Within DFT (r2SCAN), tetragonal Ag1 Ca1 Fe1 P1 (P4/nmm) is found to have a logarithmic volume derivative of the magnetic moment of 0.82 and a bulk modulus −V(∂P/∂V) of 60.1 GPa.
Within DFT (r2SCAN), rhombohedral Al2 Pd2 Ti3 (R-3m) is found to have a logarithmic volume derivative of the magnetic moment of 0.55 and a bulk modulus −V(∂P/∂V) of 130 GPa.
Ba2BiIrO6 (Fm-3m) was studied in DFT (r2SCAN), where its logarithmic volume derivative of the magnetic moment equals 0.07 and its bulk modulus −V(∂P/∂V) equals 142 GPa.
Within DFT (r2SCAN), Co2RhSe4 (P-1) is found to have a logarithmic volume derivative of the magnetic moment of 2.00 and a bulk modulus −V(∂P/∂V) of 86.3 GPa.